Computed values

According to r²SCAN, orthorhombic Au3Ga (Imm2, no. 44) has a real part of the dielectric constant at a wavelength of 633 nm of -15 and a dielectric loss factor ε″ at 633 nm wavelength of 13.